Simulation summary

LDA run on Zr₂ZnN (C2/m, #12) finished: unit cell volume = 122.7 Å³, number of atoms in the cell = 8
PBEsol run on In₂Ga₃Al₃As₈ (P3m1, #156) finished: unit cell volume = 387.2 Å³, number of formula units Z = 1, volume per atom = 24.20 Å³
r²SCAN run on LaMo₃N₅ (P4/mmm, #123) finished: unit cell volume = 329.7 Å³, number of formula units Z = 3
r²SCAN run on Fe7As (C2/m) finished: unit cell volume = 192.2 Å³, number of formula units Z = 2, volume per atom = 12.01 Å³
SevenNet-l3i5+D3(BJ) (machine-learned potential) run on CdSiO3 (C2/m) finished: unit cell volume (20 atoms) = 241.3 Å³, volume per atom = 12.06 Å³
r2SCANh run on CsAuO2 (C2/c) finished: unit cell volume = 397.9 Å³, number of formula units Z = 4
PBEsol run on YGaSn (P-62m) finished: unit cell volume = 202.7 Å³, number of formula units Z = 3
r²SCAN run on CdTiCl₆ (R-3, #148) finished: unit cell volume (hexagonal axes) = 567.1 Å³, number of atoms in the cell = 24